First-principles data

## TiU3Ge5 [No. 193]
DFT-r2SCAN results
mass density: 10.23 g/cm3
energy relative to competing phases: -65 meV atom⁻¹
atomization energy per atom: 5.04 eV atom⁻¹
DOS at the Fermi level: 0.88 per eV per atom

## Ti2Zr [No. 63]
DFT-r2SCAN results
mass density: 5.31 g/cm3
atomization energy per atom: 4.96 eV atom⁻¹
DOS at the Fermi level: 0.895 per eV per atom

## Pt5Sr3Ba [No. 63]
DFT-r2SCAN results
mass density: 9.61 g/cm3
energy relative to competing phases: 55 meV atom⁻¹
atomization energy per atom: 4.85 eV atom⁻¹
DOS at the Fermi level: 0.18 per eV per atom

## CuGe3Si [No. 166]
DFT-r2SCAN results
mass density: 5.22 g/cm3
energy relative to competing phases: 30 meV atom⁻¹
atomization energy per atom: 4.02 eV atom⁻¹
DOS at the Fermi level: 0.08 per eV per atom

## SrCa3Al2Si6 [P-3m1]
DFT-r2SCAN results
mass density: 2.68 g/cm3
energy relative to competing phases: 68 meV atom⁻¹
atomization energy per atom: 4.00 eV atom⁻¹
DOS at the Fermi level: 0.32 per eV per atom

## SnMgTl2Se4 [No. 121]
r²SCAN+rVV10 results
mass density: 6.54 g/cm3
energy relative to competing phases: -6 meV atom⁻¹
atomization energy per atom: 3.33 eV atom⁻¹

## CsLiMgH4 [R3m]
DFT-r2SCAN results
mass density: 2.71 g/cm3
energy relative to competing phases: 30 meV atom⁻¹
atomization energy per atom: 2.25 eV atom⁻¹

## Al6Ru [No. 63]
DFT-r2SCAN results
mass density: 4.02 g/cm3

## ZrGe [P63/mmc], started as NiAs type
DFT-r2SCAN results
mass density: 6.337 g/cm3
mean nearest-neighbour distance: 2.783 Å
lattice parameter along the a axis: 3.824 Å
unit-cell parameter c: 6.780 Å
smallest separation between any zirconium atom and another atom: 2.783 Å

## NaAg7Ta8O24 [R3]
DFT-r2SCAN results
mass density: 8.97 g/cm3
energy relative to competing phases: 1 meV atom⁻¹
atomization energy per atom: 6.14 eV atom⁻¹

## IrYO4 [No. 14]
DFT-r2SCAN results
mass density: 8.28 g/cm3
energy relative to competing phases: 117 meV atom⁻¹
atomization energy per atom: 5.77 eV atom⁻¹

## Ga7N6 [No. 160]
DFT-r2SCAN results
mass density: 6.11 g/cm3
energy relative to competing phases: 33 meV atom⁻¹
atomization energy per atom: 4.31 eV atom⁻¹
DOS at the Fermi level: 0.02 per eV per atom